DFT results

crystal & symmetry & functional & remark & result \\
\hline
Sn4Ba5 & C2/m & DFT-r2SCAN & - & cell volume (Z = 2) 741.4 Å³; volume per atom 41.19 Å³ \\
Zn2SeTe & R3m & DFT (LDA) & - & cell volume (hexagonal axes) 288.8 Å³; number of formula units Z 3 \\
Fe3N2 & Pbcm & DFT-r2SCAN & - & cell volume 212.0 Å³; number of formula units Z 4 \\
MoZr2HfN4 & P3m1 & rev-vdW-DF2 & - & volume of the unit cell 90.80 Å³; number of formula units Z 1 \\
BiVCl6 & R-3 & DFT-r2SCAN & - & volume of the conventional unit cell (hexagonal axes, Z = 3) 601.9 Å³ \\
TiNiAs2O6 & R3 & r2SCAN+rVV10 & - & unit cell volume (hexagonal axes, Z = 3) 394.2 Å³ \\
Cu2ZnGeSe3Te & Cm & DFT-r2SCAN & - & cell volume V (Z = 2) 369.3 Å³ \\
RuNO2F6 & Cmmm & SevenNet-0+D3(BJ) (machine-learned potential) & doubtful: it relaxed to a cell whose proportions differ from the given one's by over 8% & unit-cell volume (Z = 2) 275.4 Å³ \\
ordered Mg0.5Cd0.5Pt & I4/mmm & optB88-vdW & - & volume of the unit cell 134.0 Å³; number of atoms in the cell 8 \\
1T-GeI2 & - & HSE06+D3 & - & unit-cell volume 101.4 Å³; number of atoms in the cell 3; volume per atom 33.79 Å³ \\
PdTa3 & Pm-3n & vdW-DF-C09 & - & unit cell volume (8 atoms) 135.6 Å³ \\
Ga3C & P-1 & DFT-r2SCAN & - & unit-cell volume (64 atoms) 1138 Å³ \\
half-Heusler TiRhSb & F-43m & MS2 & - & unit cell volume 225.0 Å³; number of atoms in the cell 12 \\
YAlB2N4 & Pm & PET-OMat-S (machine-learned potential) & - & cell volume V (Z = 1) 84.79 Å³ \\
Sc3O4 & P2/c & DFT-r2SCAN & - & unit-cell volume (14 atoms) 170.0 Å³; volume per atom 12.14 Å³ \\
NbSSe & P63mc & PBE+D3(BJ) & - & cell volume 120.3 Å³; number of atoms in the cell 6 \\